Calculated properties

crystal & space group & functional & result \\
\hline
wurtzite BAs & P63mc & GFN1-xTB (tight binding) & unit-cell volume (Z = 2) 52.26 Å³ \\
fct CoPt & - & PET-OMat-S (machine-learned potential) & unit-cell volume 26.89 Å³; number of formula units Z 1 \\
Y$_2$Si$_3$Al$_3$ & Pmmm & DFT-HSE06 & unit-cell volume (8 atoms) 146.8 Å³ \\
PbAs$_2$Te$_4$ & R$\bar{3}$m & r²SCAN+rVV10 & unit-cell volume (hexagonal axes, 21 atoms) 631.5 Å³ \\
PrZn$_3$MnN$_4$ (praseodymium zinc manganese nitride) & P3m1 & DFT-r2SCAN & unit-cell volume 115.5 Å³; number of atoms in the cell 9 \\
La12Si5Bi & Immm & DFT-r2SCAN & unit-cell volume 1105 Å³; number of atoms in the cell 36 \\
Rb$_4$Cd$_2$CS$_2$ & P4/mmm & PET-MAD-S 1.6 (machine-learned potential) & unit-cell volume 270.6 Å³; number of formula units Z 1; volume per atom 30.06 Å³ \\
MgVPt$_6$ intermetallic & P4/mmm & DFT-r2SCAN & unit-cell volume 119.2 Å³; number of atoms in the cell 8 \\
rock-salt zirconium mononitride & Fm$\bar{3}$m & DFT-PBE & unit-cell volume 97.04 Å³; number of formula units Z 4 \\
Ca$_3$CoRhO$_6$ (calcium cobalt rhodium oxide) & C2/c & r²SCAN+U & unit-cell volume (Z = 4) 522.3 Å³; volume per atom 11.87 Å³ \\
In$_2$BiSbS$_4$ & P2/m & MACE-MPA-0 (machine-learned potential) & unit-cell volume (Z = 1) 205.8 Å³; volume per atom 25.72 Å³ \\
TaV$_3$O$_{10}$ (tantalum vanadium oxide) & P4 & DFT-r2SCAN & unit-cell volume (14 atoms) 175.7 Å³ \\